Computed values

SevenNet-l3i5+D3(BJ) (machine-learned potential) predicts that gallium(II) sulfide (GaS) [Fmm2, orthorhombic] has a unit cell volume of 343.0 Å³ and a number of formula units Z of 8.
r²SCAN+SOC predicts that Bi2SnZr6 [P-62m, hexagonal] has a unit cell volume of 213.0 Å³ and a number of formula units Z of 1.
LDA gives AuKC2 [P4/mmm, tetragonal] a unit-cell volume of 85.27 Å³ and a number of atoms in the cell of 4.
r²SCAN+U gives Ni2Gd2O5 [Pmc21, orthorhombic] a volume of the conventional unit cell of 222.1 Å³ and a number of atoms in the cell of 18.
r²SCAN gives Ru4Co5 [I4/mmm] a cell volume of 220.5 Å³ and a number of atoms in the cell of 18.
TM gives β-lead dioxide a cell volume (6 atoms) of 86.16 Å³.
r²SCAN predicts that Sn2CaBa2N2 [P21/m, monoclinic] has a unit cell volume (14 atoms) of 378.7 Å³.
GGA-PBEsol gives HfTiSiGe [Pm] a volume of the unit cell of 129.8 Å³, a number of formula units Z of 2 and a volume per atom of 16.23 Å³.
GGA-PBEsol predicts that Hg2SrZnO4 [P2/m] has a conventional cell volume (8 atoms) of 130.3 Å³.
r²SCAN predicts that Y2Rh2Ga [Immm] has a cell volume V (10 atoms) of 199.4 Å³.
LDA gives RuWTiC [P63mc, hexagonal] a cell volume of 97.39 Å³ and a number of formula units Z of 2.
r²SCAN predicts that Rh3Cr [P-6m2, hexagonal] has a cell volume V (Z = 1) of 52.65 Å³.
rev-vdW-DF2 predicts that δ-tungsten carbide has a unit cell volume (2 atoms) of 20.78 Å³.
r²SCAN gives CuMoZr2 [Fm-3m, cubic] a cell volume V (Z = 4) of 286.9 Å³.
GGA-PBE gives B6P [R-3m] a unit cell volume (hexagonal axes, Z = 6) of 368.2 Å³.
r²SCAN gives GaFeB [P2/c, monoclinic] a unit-cell volume of 815.0 Å³ and a number of formula units Z of 24.